First-principles data

Cr2K2Sb2O7 [C2/m, monoclinic] | PBE+U | total spin moment: 0.00 μB per formula unit
Co4Lu2GdLaSi4 [Imm2, orthorhombic] | PBEsol+SOC (remark: another spin order may be lower) | net moment per formula unit: 7.2 μB